First-principles data

Formula & Symmetry & Case & Theory & Result \\
\hline
(10-10)-oriented TiPd₂In surface & No. 194 & 11.4 Å film & optPBE-vdW & electron work function 4.69 eV \\
NaBa₃RuO₆ & No. 167 & - & HSE & computed E_g 2.93 eV \\
Y6PSe5 & C2/m & - & r²SCAN & formation energy -2.04 eV atom⁻¹ \\
AgIn5Te4Se4 & P-42m & - & r2SCAN+rVV10 & Ag 4d orbital occupancy per atom 9.9; normalized first moment of the occupied Ag 4d projected density of states about the VBM -3.76 eV; In 5s orbital occupancy per atom 1.1; normalized first moment of the occupied In 5s projected density of states about the VBM -6.41 eV; In 5p orbital occupancy per atom 1.6; Te 5s orbital occupancy per atom 1.7 \\
CaFeZrNbO₇ & No. 15 & - & HSE & computed E_g 3.52 eV \\
Cs₄RbCuSb₂ & No. 166 & - & r2SCAN+rVV10 & basal-plane hole effective mass 1.3 m_0; m_h* along c 1.1 m_0 \\
lutetium molybdate & No. 15 & - & r²SCAN & rms displacement u_rms of Lu along [100] at T = 298 K 0.072 Å; root mean square displacement (RMSD) of Lu along the crystallographic b axis at 298 K 0.074 Å; rms displacement of Lu along c at 298 K 0.072 Å; rms displacement u_rms of Mo along [100] at T = 298 K 0.071 Å; root mean square displacement (RMSD) of Mo along the crystallographic b axis at 298 K 0.080 Å; rms displacement of Mo along c at 298 K 0.085 Å \\
(001)-oriented VCr₃ surface & No. 63 & 6.0 Å film & optPBE-vdW & density of states within about 0.2 eV of the Fermi energy 1.317 states/eV per atom \\